DFT results

Task: estimate the HISS result for orthorhombic Pb5In7 [No. 25] (+0.75% biaxial strain in the (001) plane) (remark: doubtful).
Answer: E(ε) − E(0) 0.448 meV per atom

Task: estimate the PBEsol result for PbMgSn3Se2Te3 [Amm2] (+1% biaxial strain in the (001) plane) (remark: doubtful).
Answer: E(ε) − E(0) 2.122 meV per atom

Task: estimate the r2SCAN result for Sr2Pt4AgSb3 [P-4m2] (-4.5% uniaxial strain along [001], other dimensions held).
Answer: E(ε) − E(0) 23.10 meV per atom and σ_uniaxial (tensile > 0) -7.607 GPa

Q: What does r2SCAN give for tetragonal Zn4Co3Fe [No. 123] (+3% biaxial strain in the (001) plane, other dimensions held) (remark: doubtful)?
A: The E(ε) − E(0) is 19.39 meV per atom.